ScTiIrZn [F-43m, #216]; r2SCAN; reflectivity for light of wavelength 450 nm: 33 %; reflectivity for light of wavelength 550 nm: 47 %; reflectivity for light of wavelength 633 nm: 49 %; reflectivity for light of wavelength 650 nm: 50 %
YRhSn [P-62m, #189]; r2SCAN; reflectivity for light of wavelength 450 nm: 48 %; reflectivity for light of wavelength 550 nm: 48 %; reflectivity for light of wavelength 633 nm: 46 %; reflectivity for light of wavelength 650 nm: 45 %
PtCuAl [C2/m, #12]; r2SCAN; reflectivity for light of wavelength 450 nm: 48 %; reflectivity for light of wavelength 550 nm: 51 %; reflectivity for light of wavelength 633 nm: 65 %; reflectivity for light of wavelength 650 nm: 67 %
LaRh5Si2 [Immm, #71]; r2SCAN; reflectivity for light of wavelength 450 nm: 54 %; reflectivity for light of wavelength 550 nm: 57 %; reflectivity for light of wavelength 633 nm: 59 %; reflectivity for light of wavelength 650 nm: 59 %
Ni3In2Sn [P6/mmm, #191]; r2SCAN; reflectivity for light of wavelength 450 nm: 40 %; reflectivity for light of wavelength 550 nm: 50 %; reflectivity for light of wavelength 633 nm: 63 %; reflectivity for light of wavelength 650 nm: 63 %
Ta3B2P [P6_3/mmc, #194]; r2SCAN; reflectivity for light of wavelength 450 nm: 47 %; reflectivity for light of wavelength 550 nm: 49 %; reflectivity for light of wavelength 633 nm: 50 %; reflectivity for light of wavelength 650 nm: 50 %
Ba2ScPt4Sn3 [P-4m2, #115]; r2SCAN; reflectivity for light of wavelength 450 nm: 46 %; reflectivity for light of wavelength 550 nm: 43 %; reflectivity for light of wavelength 633 nm: 51 %; reflectivity for light of wavelength 650 nm: 54 %
Ba3Rh8B6 [Fmmm]; r2SCAN; reflectivity for light of wavelength 450 nm: 42 %; reflectivity for light of wavelength 550 nm: 45 %; reflectivity for light of wavelength 633 nm: 49 %; reflectivity for light of wavelength 650 nm: 49 %